First-principles data

| Compound | Space group | Method | Remark | Result |
|---|---|---|---|---|
| cesium yttrium zirconium nitride (CsY2Zr2N5) | R-3m | r²SCAN | - | total magnetic moment 0.00 μB per formula unit |
| Ni3Pd | P63/mmc | PBEsol | - | total spin moment 2.25 μB/formula unit |
| potassium zinc phosphide (KZnP) | P63/mmc | r²SCAN | - | magnetic moment per formula unit 0.00 μB |
| K2InPuF8 | I-4m2 | r²SCAN | - | total spin moment 5.00 μB per formula unit |
| CsLuTiO4 | P4/nmm | HSE06 | - | total spin moment 0.00 μB/formula unit |
| Fe-Ru-Hg compound Fe2RuHg | P42/mcm | r²SCAN | - | magnetic moment 6.7 μB per formula unit |
| Co2NiIn3 | P4/mmm | r²SCAN | another spin order may be lower | total spin moment 1.88 μB/formula unit |
| lithium nickel vanadium oxide (Li2NiV3O8) | P31c | PBE+U | - | magnetic moment 0.00 μB/formula unit |
| KSi2O2F5 | C2 | PBE | - | total spin moment 0.00 μB per formula unit |
| Li2HgSiTe2S2 | C2 | r²SCAN | - | net moment 0.00 μB/formula unit |
| tantalum niobium vanadium oxide (Ta2NbVO8) | C222 | PBEsol | another spin order may be lower | magnetic moment 3.52 μB per formula unit |
| Mo-Zn compound Mo3Zn | Pm-3n | r²SCAN | - | net moment 0.00 μB/formula unit |